{"formula": "Cr2Pd2Ag3Au", "sg": "Fmmm", "xc": "SevenNet-l3i5 (machine-learned potential)", "remark": "doubtful: it relaxed to a cell whose proportions differ from the given one's by over 8%", "unit cell volume [Å³]": 538.6, "number of atoms in the cell": 32}
{"formula": "Ga2B3As3Sb2", "sg": "Imm2", "xc": "hybrid DFT (HSE06)", "cell volume V [Å³]": 377.2, "number of atoms in the cell": 20, "volume per atom [Å³]": 18.86}
{"formula": "KBiO2", "sg": "C2/c", "xc": "PET-MAD-S 1.6+D3(BJ) (machine-learned potential)", "unit cell volume (Z = 4) [Å³]": 296.7, "volume per atom [Å³]": 18.55}
{"formula": "Cu4TiTe4", "sg": "P-43m", "xc": "DFT (r2SCAN)", "unit-cell volume (Z = 1) [Å³]": 214.3}
{"formula": "fcc Cu", "xc": "DFT (r2SCAN)", "conventional cell volume [Å³]": 46.08, "number of atoms in the cell": 4, "volume per atom [Å³]": 11.52}
{"formula": "Al2Te3", "sg": "I4_1md", "xc": "DFT (PBEsol)", "cell volume [Å³]": 692.5, "number of formula units Z": 4, "volume per atom [Å³]": 34.63}
{"formula": "Na2MnInSe4", "sg": "P2/m", "xc": "DFT (r2SCAN)", "unit-cell volume [Å³]": 182.7, "number of atoms in the cell": 8}
{"formula": "Pb2SbF", "sg": "P4/mmm", "xc": "DFT (PBE)", "unit-cell volume (4 atoms) [Å³]": 113.8}
{"formula": "V2MoAu", "sg": "P4/nmm", "xc": "DFT (r2SCAN)", "unit-cell volume [Å³]": 118.9, "number of formula units Z": 2}
{"formula": "Cd2PtAg", "sg": "P4/mmm", "xc": "optB88-vdW", "unit cell volume [Å³]": 73.60, "number of formula units Z": 1}
{"formula": "2H-SnS2", "xc": "r2SCAN+rVV10", "volume of the conventional unit cell [Å³]": 69.24, "number of atoms in the cell": 3}
{"formula": "HfTaAl2", "sg": "Cmmm", "xc": "PET-OMAD-S (machine-learned potential)", "unit cell volume [Å³]": 137.9, "number of atoms in the cell": 8}
{"formula": "Pb4Sn2Mg2Te3S5", "sg": "P1", "xc": "PET-OMAD-S (machine-learned potential)", "unit cell volume [Å³]": 429.9, "number of formula units Z": 1}
{"formula": "SnPb6S3Te4", "sg": "Cm", "xc": "DFT (PBEsol)", "volume of the conventional unit cell (28 atoms) [Å³]": 851.1}
{"formula": "Ge2SnSe2Te", "sg": "I4/mmm", "xc": "PET-OMat-S (machine-learned potential)", "conventional cell volume (12 atoms) [Å³]": 318.5}
{"formula": "HfAg3S4", "sg": "P-43m", "xc": "PET-OMat-S (machine-learned potential)", "conventional cell volume (Z = 1) [Å³]": 230.8}
{"formula": "NbWMo2", "sg": "Imm2", "xc": "optB88-vdW", "volume of the unit cell (Z = 2) [Å³]": 132.0}
{"formula": "Cs2Hg3Zr2S8", "sg": "P-1", "xc": "DFT (PBEsol)", "unit cell volume (15 atoms) [Å³]": 427.0, "volume per atom [Å³]": 28.47}
{"formula": "SrYAuTe3", "sg": "Pnma", "xc": "r2SCAN+rVV10", "unit cell volume (24 atoms) [Å³]": 734.9}
{"formula": "LaMg12", "sg": "I4/mmm", "xc": "DFT (r2SCAN)", "cell volume V (26 atoms) [Å³]": 629.5}
{"formula": "Fe6CoGe", "sg": "Fm-3m", "xc": "DFT (r2SCAN)", "unit cell volume (Z = 4) [Å³]": 383.4}
{"formula": "Hf2Ag", "sg": "Cmmm", "xc": "hybrid DFT (HSE06)", "volume of the conventional unit cell (Z = 4) [Å³]": 247.2}
{"formula": "MnLaYO4", "sg": "I4mm", "xc": "SevenNet-0 (machine-learned potential)", "remark": "doubtful: it relaxed to a cell whose proportions differ from the given one's by over 8%", "volume of the conventional unit cell [Å³]": 195.5, "number of formula units Z": 2}
{"formula": "FeIr3", "sg": "Pm-3m", "xc": "DFT (r2SCAN)", "volume of the conventional unit cell (4 atoms) [Å³]": 55.12}